With r²SCAN+rVV10, we obtain for tin monosulfide (R3m) an energy above hull of 88 meV/atom, a cohesive energy of 3.70 eV/atom, a density of 5.10 g/cm³ and a formation energy with spin-orbit coupling of -0.423 eV/atom. As measured, SnS (Pnma) has a cohesive energy of 682 kJ/mol (heats of formation), a density of 5.08 g/cm³ (288 to 298 K) and a formation enthalpy of -100 kJ/mol, or -0.518 eV/atom (298 K).
With r2SCAN, we obtain for Ni2La2I (C2) a shear modulus of 13 GPa and a Young's modulus of 36 GPa.
With HSE06, we obtain for electrons as charge carriers in GaMgTm (P-62m) a Seebeck coefficient at 300 K (doping 1e+18 per cm³) of -16 μV/K, a Seebeck coefficient at 300 K (doping 1e+19 per cm³) of -16 μV/K, a Seebeck coefficient at 300 K (doping 1e+20 per cm³) of -17 μV/K and a Seebeck coefficient at 300 K (doping 1e+21 per cm³) of -15 μV/K.
Calculations on the point defect Rh_Zr in zirconia (P42/nmc) with HSE06 (remark: further charges may be stable) yield an emission width at 300 K (electron capture at charge 0) of 0.66 eV.
With PET-OMat-S (machine-learned potential), we obtain for TaNb2MoC4 (Pmm2) a lowest optical phonon at the zone centre (negative if imaginary) of 87.78 cm⁻¹.
Calculations on BiPd3As (Immm) with r2SCAN yield a colour CIELAB (L*) of 80, a colour CIELAB (a*) of 2, a colour CIELAB (b*) of 3 and a colour CIELAB (C*) of 4.
With r2SCAN, we obtain for the 121Sb Mössbauer parameters of Ni5Sc12Sb (Immm) an isomer shift against InSb (Sb) of 1.97 mm/s, a quadrupole coupling (Sb) of -2.38 mm/s, a field gradient Vzz (Sb) of 5.42 ×10²¹ V/m² and a field gradient's asymmetry (Sb) of 0.13.
Calculations on MgCr2O10P2 (P1) with r²SCAN+U yield an elastic constant (C11) of 218 GPa, an elastic constant (C12) of 63.0 GPa, an elastic constant (C13) of 67.4 GPa, an elastic constant (C22) of 206 GPa, an elastic constant (C23) of 77.9 GPa and an elastic constant (C33) of 252 GPa.
With r2SCAN, we obtain for RuIr3O8 (Immm) a mean spins with what they induce (Ru) of 0.40 μB.
With MACE-MPA-0 (machine-learned potential), we obtain for bismuth oxytelluride (I4/mmm) a lowest optical phonon at the zone centre (negative if imaginary) of 34.71 cm⁻¹.
With HSE06, we obtain for the point defect Mo_i in trigonal hafnium molybdate (P-31c) (remark: further charges may be stable) a transition level above valence band (+6/+5) of 0.64 eV, a transition level below conduction band (+6/+5) of 4.03 eV, a transition level above valence band (+5/+4) of 1.28 eV, a transition level below conduction band (+5/+4) of 3.39 eV, a transition level above valence band (+4/+3) of 1.93 eV and a transition level below conduction band (+4/+3) of 2.74 eV.
Calculations on CsTi3O19P5 (Cm) with r2SCAN yield a bulk over shear modulus of 2.24, a longitudinal sound speed of 7.13 km/s, a transverse sound speed of 3.77 km/s, a mean sound speed of 4.22 km/s, a Debye temperature of 515 K and a minimum lattice thermal conductivity of 1.4 W/(m K).
Calculations on BaSiN2 (Cmce) (at 600 K) with r2SCAN yield a lattice thermal conductivity within one 100 nm grain (a) of 4.6 W/(m K), a lattice thermal conductivity within one 100 nm grain (b) of 1.4 W/(m K) and a lattice thermal conductivity within one 100 nm grain (c) of 4.3 W/(m K).
With r²SCAN+U, we obtain for UBaK2I8 (P2/m) a sizes of spin moments (with spin-orbit coupling, U) of 1.93 μB and a net spin moment (with spin-orbit coupling) of 1.90 μB per formula unit.
With r2SCAN, we obtain for strontium hexagallate (P63mc) a shear modulus of 83 GPa and a Young's modulus of 217 GPa.
Calculations on La3NS3 (Pnma) with HSE06 yield a calculated band gap of 2.10 eV.
With HISS, we obtain for NbZrSTe3 (P3m1) a density of states within about 0.2 eV of the Fermi level of 0.529 states/eV per atom.
With PBEsol, we obtain for AgLu3O6 (P-1) a lowest optical phonon at the zone centre (negative if imaginary) of 86.18 cm⁻¹.
Calculations on Be3Ni2Zr (Cmmm) with r2SCAN yield a formation energy of -0.40 eV per atom.
Calculations on stannite Cu2ZnSiTe4 (I-42m) (+1.2% biaxial strain in the (100) plane) with HISS+SOC yield a volume of 26.9 Å³ per atom.
With HSE06 with spin-orbit coupling where it matters, averaged at 300 K, over all directions, we obtain for beryllium perrhenate (P-3m1) a mean hole mass in HSE06 of 3.28 mₑ.
Calculations on Ga2Co15Nd2 (R-3m) with r2SCAN yield a field gradient Vzz (Ga) of 1.69 ×10²¹ V/m², a field gradient's asymmetry (Ga) of 0.00, a quadrupole coupling size (Ga) of 6.98 MHz and a highest NQR line (Ga) of 3.49 MHz.
Calculations on Sn0.51In0.41W0.08O1.875 glass with r²SCAN+rVV10 (remark: a learned potential made the glass) yield a mean Born charge (In) of 3.41 e, a mean Born charge (O) of -2.10 e, a mean Born charge (Sn) of 4.12 e and a mean Born charge (W) of 5.85 e.
Calculations on WTlKF6 (P-31c) with r²SCAN+U yield a field gradient Vzz (K) of 1.54 ×10²¹ V/m², a field gradient's asymmetry (K) of 0.00, a quadrupole coupling size (K) of 2.24 MHz, a highest NQR line (K) of 1.12 MHz, a field gradient Vzz (Tl) of 4.76 ×10²¹ V/m² and a field gradient's asymmetry (Tl) of 0.00.